compound & symmetry & functional & result \\
\hline
ZrGe & No. 63 & DFT (r2SCAN) & states at the Fermi level per eV per atom of its element (Zr 4d) 0.45; states at the Fermi level per eV per atom of its element (Ge 4s) 0.017; states at the Fermi level per eV per atom of its element (Ge 4p) 0.092 \\
La$_3$Cu$_3$Al$_8$ & No. 71 & DFT (r2SCAN) & states at the Fermi level per eV per atom of its element (La 5d) 0.97; states at the Fermi level per eV per atom of its element (La 4f) 0.047; states at the Fermi level per eV per atom of its element (Cu 3d) 0.11; states at the Fermi level per eV per atom of its element (Al 3p) 0.23 \\
Ca$_3$Cu$_2$Ga$_4$ & No. 12 & DFT (r2SCAN) & states at the Fermi level per eV per atom of its element (Ca 3d) 0.34; states at the Fermi level per eV per atom of its element (Cu 3d) 0.11; states at the Fermi level per eV per atom of its element (Ga 4s) 0.026; states at the Fermi level per eV per atom of its element (Ga 4p) 0.53 \\
Ba$_3$RuN$_3$ & No. 176 & DFT (r2SCAN) & states at the Fermi level per eV per atom of its element (Ba 5d) 0.22; states at the Fermi level per eV per atom of its element (Ru 4d) 0.091; states at the Fermi level per eV per atom of its element (N 2p) 0.031 \\